Computed values

Task: estimate the MACE-MPA-0 (machine-learned potential) result for SrMgS2O8 [P-3m1, No. 164].
Answer: volume of the unit cell 165.3 Å³ and number of formula units Z 1

Task: estimate the rVV10 result for V2SnPtS8 [P3m1, No. 156].
Answer: volume of the unit cell (Z = 1) 238.8 Å³ and volume per atom 19.90 Å³

Q: What does DFT-LDA give for NaLiBr2 [P4/mmm, No. 123]?
A: The volume of the unit cell is 87.17 Å³ and the number of atoms in the cell is 4.

Q: What does r²SCAN give for HgBeTe2 [I-42d, No. 122]?
A: The volume of the unit cell is 450.9 Å³ and the number of atoms in the cell is 16.

Task: estimate the PET-OMAD-S (machine-learned potential) result for hcp Tl.
Answer: volume of the unit cell (2 atoms) 57.02 Å³

Q: What does MACE-MPA-0 (machine-learned potential) give for CuCdZn2O4 [Pm, No. 6]?
A: The volume of the unit cell (Z = 1) is 106.1 Å³.

Q: What does GGA-PBE give for BiNbO4 [Pnna, No. 52]?
A: The volume of the unit cell (24 atoms) is 347.9 Å³ and the volume per atom is 14.50 Å³.

Q: What does PET-OMat-S (machine-learned potential) give for Cd4Se3S [P-43m, No. 215]?
A: The volume of the unit cell is 231.4 Å³ and the number of formula units Z is 1.

Task: estimate the PBEsol+D3 result for AgInTe2 [P-4m2].
Answer: volume of the unit cell 130.6 Å³, number of formula units Z 1 and volume per atom 32.64 Å³

Q: What does r2SCAN+SOC give for Ti3Ir2Ge3 [P-62m]?
A: The volume of the unit cell (Z = 1) is 126.5 Å³ and the volume per atom is 15.81 Å³.

Task: estimate the r²SCAN result for KMo2O4 [C2/c, No. 15].
Answer: volume of the unit cell (56 atoms) 755.4 Å³ and volume per atom 13.49 Å³

Task: estimate the GGA-PBEsol result for Lu3Pd2Ga9 [Immm, No. 71].
Answer: volume of the unit cell 477.4 Å³, number of atoms in the cell 28 and volume per atom 17.05 Å³

Q: What does DFT-LDA give for RbMgTlF4 [I4mm, No. 107]?
A: The volume of the unit cell is 211.4 Å³ and the number of atoms in the cell is 14.

Q: What does r²SCAN give for AgNCO [R3m]?
A: The volume of the unit cell (hexagonal axes) is 177.5 Å³ and the number of formula units Z is 3.

Q: What does PET-OMAD-S (machine-learned potential) give for CaCu2As2 [P-3m1, No. 164]?
A: The volume of the unit cell is 92.91 Å³ and the number of atoms in the cell is 5.

Q: What does SevenNet-l3i5 (machine-learned potential) give for V5TaIr2 [P-4m2]?
A: The volume of the unit cell is 115.2 Å³ and the number of formula units Z is 1.

Task: estimate the MACE-MPA-0 (machine-learned potential) result for LuSbO4 [I4_1/a, No. 88].
Answer: volume of the unit cell 296.1 Å³ and number of formula units Z 4

Task: estimate the PET-OMAD-S (machine-learned potential) result for Sr2MgZn [P4mm, No. 99].
Answer: volume of the unit cell (4 atoms) 128.9 Å³

Q: What does optB86b-vdW give for YNiAl2 [Cmcm, No. 63]?
A: The volume of the unit cell is 282.4 Å³ and the number of atoms in the cell is 16.

Q: What does r²SCAN give for Cu2InGaS4 [I-4, No. 82]?
A: The volume of the unit cell is 318.0 Å³, the number of formula units Z is 2 and the volume per atom is 19.88 Å³.

Task: estimate the r²SCAN result for CaHg3O2 [C2/m, No. 12].
Answer: volume of the unit cell 229.7 Å³ and number of formula units Z 2

Task: estimate the PET-MAD-S 1.6 (machine-learned potential) result for Si3P4 [I-43d, No. 220].
Answer: volume of the unit cell (Z = 4) 523.4 Å³

Q: What does r²SCAN give for La5ScAg6 [Immm, No. 71]?
A: The volume of the unit cell (24 atoms) is 630.0 Å³.

Task: estimate the r²SCAN result for YScInN3 [I4mm, No. 107].
Answer: volume of the unit cell (Z = 2) 155.7 Å³